monoclinic CeSr₂LiTe₄ [P2/m, #10] was studied in r2SCAN+rVV10, where its energy above the hull (EAH) equals 39 meV/atom, its E_coh per atom equals 4.23 eV atom⁻¹, its ρ equals 5.06 g/cm³ and its formation energy with SOC equals -1.737 eV atom⁻¹.

hexagonal V₂MgS₃ [P6₃/mmc, #194] was studied in DFT-HSE06, where its calculated Eg equals 3.06 eV.